{"formula": "rock-salt PbSe", "sg": "Fm-3m", "xc": "DFT (PBEsol)", "unit cell volume (8 atoms) [Å³]": 227.3, "volume per atom [Å³]": 28.41}
{"formula": "ScAlBr6", "sg": "C2", "xc": "r2SCAN+rVV10", "unit cell volume (Z = 2) [Å³]": 457.8, "volume per atom [Å³]": 28.61}
{"formula": "Al4Ni7Pt", "sg": "Pm, No. 6", "xc": "EAM (force field)", "unit cell volume (12 atoms) [Å³]": 154.2, "volume per atom [Å³]": 12.85}
{"formula": "lead metasilicate", "sg": "P2/c, No. 13", "xc": "DFT (PBE)", "unit cell volume [Å³]": 945.0, "number of atoms in the cell": 60, "volume per atom [Å³]": 15.75}
{"formula": "CuH2Zr2", "sg": "I4/mmm, No. 139", "xc": "DFT (PBEsol)", "unit cell volume [Å³]": 121.5, "number of atoms in the cell": 10}
{"formula": "CdGa4Se8Zn", "sg": "C2, No. 5", "xc": "DFT (PBEsol)", "unit cell volume [Å³]": 683.0, "number of formula units Z": 2}
{"formula": "AuCMnY2", "sg": "P4/mmm, No. 123", "xc": "r2SCAN meta-GGA", "unit cell volume [Å³]": 95.55, "number of formula units Z": 1}
{"formula": "CuGa2Li7", "sg": "Imma, No. 74", "xc": "DFT (PBE)", "unit cell volume [Å³]": 630.4, "number of atoms in the cell": 40, "volume per atom [Å³]": 15.76}